First-principles data

C10H28Co2N2O18 (P-1)
functional: r2SCAN+U+rVV10
formation energy: -0.78 eV atom⁻¹

Ba2 In1 Pd6 Sb1 (R-3m, no. 166)
functional: DFT (r2SCAN)
formation energy: -0.62 eV atom⁻¹

Al3 Mo1 Sc4 (I4/mmm, no. 139)
functional: WC
remark: doubtful: it includes the strain energy of another functional's geometry
formation energy: -0.37 eV atom⁻¹

Al2 Ta1 W1 (Cmmm, no. 65)
functional: r2SCAN+rVV10
remark: doubtful: it includes the strain energy of another functional's geometry
formation energy: -0.08 eV atom⁻¹

Ba3InPu2O9 (P1)
functional: r2SCAN+U
formation energy: -3.05 eV atom⁻¹

CsCl-type cesium auride (Pm-3m, no. 221)
functional: r2SCAN-L
formation energy: -0.44 eV atom⁻¹

Mg3 Se1 Te2 (Immm, no. 71)
functional: vdW-DF2
formation energy: -0.98 eV atom⁻¹

Al2 B2 Fe3 (Cmmm, no. 65), non-spin-polarized
functional: DFT (r2SCAN)
formation energy: -0.17 eV atom⁻¹

C3Se8 (P-1)
functional: rev-vdW-DF2
formation energy: 0.41 eV atom⁻¹

C12H28O4P2S4 (P-1)
functional: r2SCAN+rVV10
formation energy: -0.37 eV atom⁻¹

Hf2 Ir3 Ni3 (Pmmm, no. 47)
functional: DFT (r2SCAN)
formation energy: -0.69 eV atom⁻¹

Al1 In1 Sb2 (P63mc, no. 186)
functional: DFT (r2SCAN)
formation energy: -0.02 eV atom⁻¹

Ag1 Sc1 Zn2 (Fm-3m, no. 225)
functional: DFT (LDA)
formation energy: -0.34 eV atom⁻¹

MgZr3Zn2 (P4/mmm)
functional: DFT (r2SCAN)
formation energy: -0.17 eV atom⁻¹

WZrTi2N4 (Pmm2)
functional: SevenNet-l3i5 (machine-learned potential)
formation energy: -1.24 eV atom⁻¹

C1 Mn2 P2 Sr2 (C2/m, no. 12)
functional: DFT-PBEsol
formation energy: -0.69 eV atom⁻¹

B2 Mn2 Pt1 (Cmmm, no. 65)
functional: DFT (r2SCAN)
formation energy: -0.44 eV atom⁻¹

Ba1 In2 N2 Sr1 (Imma, no. 74)
functional: SG4
formation energy: -0.39 eV atom⁻¹

Sr2V0.467Co0.533O4 (I4/mmm, no. 139), random substitutional alloy
functional: r2SCAN+U
remark: One of its two starts of the spins gave no result, and may have been far lower, so its energies are only upper limits
formation energy: -2.68 eV atom⁻¹

Ba1 Co1 O2 (P3121, no. 152)
functional: r2SCAN+U
formation energy: -2.09 eV atom⁻¹

Cs1 N1 S3 (R3m, no. 160)
functional: r2SCAN+SOC
remark: doubtful: it includes the strain energy of another functional's geometry
formation energy: -0.09 eV atom⁻¹

Ga2 In1 Ir5 Y2 (P4/mbm, no. 127)
functional: DFT (r2SCAN)
formation energy: -0.68 eV atom⁻¹

As1 F2 Mn1 (Pm, no. 6)
functional: r2SCAN+U+rVV10
formation energy: -2.00 eV atom⁻¹

Mn2 O6 Sr3 (I4/mmm, no. 139)
functional: r2SCAN+U
formation energy: -2.68 eV atom⁻¹